Crystal & Symmetry & Theory & Result \\
\hline
PdCuTl2F6 & I4/mmm & HSE & theoretical smallest direct band-gap energy Eg,dir 3.19 eV \\
RbAg2SbS4 & P3221 & HSE & theoretical smallest direct band-gap energy Eg,dir 1.85 eV; theoretical band gap including spin-orbit coupling 1.72 eV; theoretical min. direct gap (incl. SOC) 1.84 eV \\
Ta3TeI7 & P63mc & r2SCAN+rVV10 & theoretical smallest direct band-gap energy Eg,dir 0.71 eV; theoretical band gap including spin-orbit coupling 0.65 eV \\
NiZnEu2O6 & P21/c & HSE & theoretical smallest direct band-gap energy Eg,dir 2.77 eV \\
HgAgSI & P212121 & r2SCAN+rVV10 & theoretical smallest direct band-gap energy Eg,dir 1.77 eV; theoretical band gap including spin-orbit coupling 1.70 eV \\
RhH2F6 & C2/c & r2SCAN+rVV10 & theoretical smallest direct band-gap energy Eg,dir 0.81 eV \\
ZrNaKCl6 & P-31c & HSE & theoretical smallest direct band-gap energy Eg,dir 5.17 eV; theoretical band gap including spin-orbit coupling 5.13 eV \\
UCo2Ag2S6 & C2/m & HSE & theoretical smallest direct band-gap energy Eg,dir 0.54 eV \\
Li2TaNbRu2Si2 & P-4m2 & HSE & theoretical smallest direct band-gap energy Eg,dir 2.10 eV; theoretical band gap including spin-orbit coupling 0.87 eV; theoretical min. direct gap (incl. SOC) 1.96 eV \\
AlGaBeO4 & Pnma & HSE & theoretical smallest direct band-gap energy Eg,dir 6.51 eV; theoretical band gap including spin-orbit coupling 6.51 eV \\
Sr3SF3 & R-3 & r²SCAN & theoretical smallest direct band-gap energy Eg,dir 1.37 eV \\
C10H12INO6S & P1 & HSE & theoretical smallest direct band-gap energy Eg,dir 4.81 eV; theoretical band gap including spin-orbit coupling 4.77 eV; theoretical min. direct gap (incl. SOC) 4.79 eV \\
ZnAg2SiO4 & Pc & HSE & theoretical smallest direct band-gap energy Eg,dir 2.34 eV \\
Sc2TeSe2 & Immm & HSE06+D3 & theoretical smallest direct band-gap energy Eg,dir 1.96 eV; theoretical band gap including spin-orbit coupling 0.89 eV; theoretical density 4.95 g cm⁻³; E_hull (compound itself excluded from the hull) 50 meV/atom \\
Cd2HgCl6 & C2/m & HSE & theoretical smallest direct band-gap energy Eg,dir 4.02 eV; theoretical band gap including spin-orbit coupling 3.76 eV; theoretical min. direct gap (incl. SOC) 3.99 eV \\
Sc3NTe3 & P21/c & HSE & theoretical smallest direct band-gap energy Eg,dir 1.29 eV; theoretical band gap including spin-orbit coupling 1.09 eV; theoretical min. direct gap (incl. SOC) 1.11 eV \\
Au2Rb2Se3 & C2/c & r2SCAN+rVV10 & theoretical smallest direct band-gap energy Eg,dir 1.66 eV; theoretical band gap including spin-orbit coupling 1.60 eV \\
CaZrO3 & P4/mbm & r²SCAN & theoretical smallest direct band-gap energy Eg,dir 3.83 eV \\
GaZn2CuS4 & I-4 & HSE & theoretical smallest direct band-gap energy Eg,dir 2.52 eV \\
Sn3Te2I2 & C2/m & HSE & theoretical smallest direct band-gap energy Eg,dir 0.96 eV; theoretical band gap including spin-orbit coupling 0.79 eV; theoretical min. direct gap (incl. SOC) 0.79 eV \\
BaYAuSe3 & P21/m & r2SCAN+rVV10 & theoretical smallest direct band-gap energy Eg,dir 0.70 eV; theoretical band gap including spin-orbit coupling 0.66 eV \\
Co2Na9O7 & Pca21 & r2SCAN+U & theoretical smallest direct band-gap energy Eg,dir 1.73 eV \\
SnHfO4 & I41md & HSE & theoretical smallest direct band-gap energy Eg,dir 4.06 eV; theoretical band gap including spin-orbit coupling 4.07 eV; theoretical min. direct gap (incl. SOC) 4.07 eV \\
CaBaAs2O7 & P-1 & HSE & theoretical smallest direct band-gap energy Eg,dir 5.88 eV; theoretical band gap including spin-orbit coupling 5.77 eV \\